Computed values

At the rSCAN level, Mn2 S3 (R-3c) (remark: not the ground state; doubtful) shows a volume of the conventional unit cell (hexagonal axes, Z = 6) of 539.5 Å³ and a volume per atom of 17.98 Å³.

According to DFT (PBEsol), Fe1 Sc5 Zn4 (P4/mmm) has a conventional cell volume of 172.5 Å³ and a number of atoms in the cell of 10.